{"compound": "orthorhombic N2SnZn", "space_group": "No. 33", "method": "revPBE+D3(BJ)", "unit cell volume (Z = 4) [Å³]": 219.6, "volume per atom [Å³]": 13.73}
{"compound": "ordered CdS0.25Te0.75", "space_group": "No. 38", "method": "B1WC", "unit cell volume (16 atoms) [Å³]": 502.5, "volume per atom [Å³]": 31.41}